Calculated properties

r2SCAN meta-GGA run on Sc₄Co₃Au in P4/mmm, no. 123 finished: unit cell volume = 132.3 Å³, number of formula units Z = 1
EAM (force field) run on Co₃Al in Immm, no. 71 finished: unit-cell volume (Z = 2) = 96.27 Å³
rigid-ion Morse (force field) run on strontium zinc oxide (SrZnO₂) in P4/mmm, no. 123 finished: cell volume (Z = 1) = 55.71 Å³
DFT (PBEsol) run on SrCaLi₂P₂ in P3̄m1, no. 164 finished: unit cell volume (6 atoms) = 120.2 Å³
r2SCAN meta-GGA run on Tm₃Ni₆Al₂ in Im3̄m, no. 229 finished: volume of the conventional unit cell = 675.0 Å³, number of atoms in the cell = 44
r2SCAN+D4 run on Na₃Ba₃P₂Sb in P6̄2m, no. 189 finished: volume of the unit cell (9 atoms) = 271.8 Å³
PBEsol, at 300 K with vibrations, on the crystal relaxed again in that run on hcp scandium in P6₃/mmc, no. 194 finished: unit cell volume = 47.70 Å³, number of atoms in the cell = 2, volume per atom = 23.85 Å³
SevenNet-0+D3(BJ) (machine-learned potential) run on Sb2Se2Te in R-3m finished: unit cell volume (hexagonal axes, Z = 3) = 416.6 Å³
r2SCAN meta-GGA run on ScTaNbO2N3 in Cmc21 finished: unit cell volume (Z = 4) = 415.4 Å³
r2SCAN meta-GGA run on NbV₂Sb in Ama2, no. 40 finished: unit cell volume = 257.3 Å³, number of atoms in the cell = 16
r2SCAN+D4 run on SbCl₃F₆ in P2/c, no. 13 finished: unit cell volume = 350.2 Å³, number of formula units Z = 2, volume per atom = 17.51 Å³
HISS run on VCu₃ in Pm3̄m, no. 221 finished: unit cell volume = 53.91 Å³, number of formula units Z = 1
r2SCAN0 run on BaSnS₂ in P2₁/c, no. 14 finished: cell volume V (16 atoms) = 470.6 Å³
PBEsol+D3(BJ)-ATM run on Hf₃B₂N in P3̄m1, no. 164 finished: cell volume (6 atoms) = 75.50 Å³
DFT (PBEsol) run on Zn₃Hg₃S₄Se₂ in P1, no. 1 finished: unit-cell volume = 277.4 Å³, number of atoms in the cell = 12
DFT-LDA run on In3AlSe6 in Cm finished: unit cell volume = 494.7 Å³, number of formula units Z = 2, volume per atom = 24.73 Å³
DFT (PBE) run on Sr₄Te₃Se in Pm3̄m, no. 221 finished: unit cell volume = 290.5 Å³, number of formula units Z = 1
r2SCAN meta-GGA run on Al₂PAs in Pmc2₁, no. 26 finished: volume of the unit cell (8 atoms) = 173.1 Å³
DFT (PBEsol) run on LuGaO₃ in R3̄c, no. 167 finished: cell volume (hexagonal axes) = 321.2 Å³, number of atoms in the cell = 30
r2SCAN meta-GGA run on Ba₂Ge₅Si₃O₁₈ in P6̄, no. 174 finished: volume of the unit cell = 380.0 Å³, number of formula units Z = 1
r2SCAN meta-GGA run on NaLiAgSn in F-43m finished: cell volume = 315.8 Å³, number of formula units Z = 4
MACE-MPA-0 (machine-learned potential) run on WMoN in I4₁md, no. 109 finished: unit cell volume (Z = 4) = 146.4 Å³, volume per atom = 12.20 Å³
DFT (PBEsol) run on Cd3Zn2S5 in I4/mmm finished: unit cell volume = 365.0 Å³, number of formula units Z = 2, volume per atom = 18.25 Å³
r2SCAN+rVV10 run on CaHgTe₂ in C2/m, no. 12 finished: cell volume (8 atoms) = 268.3 Å³